First-principles data

formula  symmetry  theory  result
AlB<sub>2</sub>N<sub>3</sub>  C2/m  r2SCAN+rVV10  cell volume (Z = 4) 246.8 Å³
AlLiRb<sub>2</sub>H<sub>6</sub>  Fm-3m  DFT-PBEsol  cell volume (40 atoms) 506.7 Å³; volume per atom 12.67 Å³
UTa4C2N3  P63mc  DFT-r2SCAN  cell volume 230.0 Å³; number of atoms in the cell 20
PdIr<sub>3</sub>  Pmmn  HSEsol  cell volume 111.3 Å³; number of atoms in the cell 8; volume per atom 13.91 Å³
Cd<sub>2</sub>Pd<sub>2</sub>Sr  I4/mmm  DFT-r2SCAN  cell volume (10 atoms) 234.6 Å³; volume per atom 23.46 Å³
Ga2NI  P-6m2  r2SCAN+rVV10  cell volume 171.3 Å³; number of atoms in the cell 8
TlLiGeF<sub>6</sub>  P312  DFT-PBEsol  cell volume 139.7 Å³; number of formula units Z 1
PtPd<sub>2</sub>Zr  Cmcm  DFT-r2SCAN  cell volume 514.9 Å³; number of formula units Z 8